Computed values

Task: estimate the r²SCAN result for CuSe in Cmcm (+2.25% uniaxial strain along [001]).
Answer: D(E) averaged from about 0.4 eV below to about 0.4 eV above E_F 0.332 states/eV per atom, E_strained − E_unstrained 3.325 meV atom⁻¹ and uniaxial stress (tension positive) 2.435 GPa

Q: What does LAK give for GeZn₂PSb in #99?
A: The D(E) averaged from about 0.2 eV below to about 0.2 eV above E_F is 0.312 states/eV per atom.

Task: estimate the r²SCAN result for TiZnAl₂ in #123.
Answer: net magnetic moment μ 0.00 Bohr magnetons per atom

Task: estimate the r²SCAN result for InGaAlP₃ in #8.
Answer: shortest P nearest-neighbour distance 2.360 Å and distance from P to its farthest first-shell neighbor 2.556 Å